compound  space group  theory  result
rhombohedral dibismuth triselenide  R3̄m, rhombohedral  rev-vdW-DF2  unit cell volume (hexagonal axes, Z = 3) 434.7 Å³
TaPtCu₄  F4̄3m, cubic  SevenNet-l3i5 (machine-learned potential)  unit cell volume 313.8 Å³; number of atoms in the cell 24; volume per atom 13.07 Å³